1. CoV$_{6}$Ge (Pm$\bar{3}$): r2SCAN net moment 0.00 μB/formula unit
2. Cu$_{3}$Se$_{2}$O$_{6}$Cl$_{2}$ (C2/m): r²SCAN+U+rVV10 net moment 0.00 μB/formula unit
3. ZrMg$_{2}$Li (Fm$\bar{3}$m): r2SCAN net moment 0.00 μB/formula unit
4. V$_{3}$SbF$_{12}$ (Im$\bar{3}$m): r2SCAN (remark: another spin order may be lower) net moment 6.00 μB/formula unit
5. BiBaK (P$\bar{6}$2m): HSE06 net moment 0.00 μB/formula unit
6. Pt$_{2}$Ti$_{3}$C$_{2}$ (P2/m): r2SCAN net moment 0.00 μB/formula unit
7. Al$_{3}$Au$_{9}$Sm$_{2}$ (C2/c): r2SCAN (remark: 4f moments left out) net moment 0.00 μB/formula unit
8. PbNi$_{5}$ (R32): PBEsol net moment 0.48 μB/formula unit
9. CoFe$_{3}$Si$_{4}$ (R3): r2SCAN net moment 3.20 μB/formula unit
10. Sr$_{3}$TeO$_{4}$I$_{2}$ (Amm2): r2SCAN net moment 0.00 μB/formula unit
11. Ni$_{5}$Sr$_{5}$NaO$_{15}$ (C2): r²SCAN+U net moment 0.00 μB/formula unit
12. Sn$_{2}$CuBa (Cmcm): r2SCAN net moment 0.00 μB/formula unit